crystal, symmetry, method, temperature coefficient of the band gap at 300 K [meV/K], zero-point renormalisation (ZPR) of E_g [meV], E_g(300 K) − E_g(static lattice) [meV], temperature-induced bandgap shift from 0 K to 300 K [meV], ⟨ε_∞⟩, lab value
CaF2, Fm-3m, r2SCAN, -1.63, -794, -1047, -253, 2.20, electronic permittivity 2.04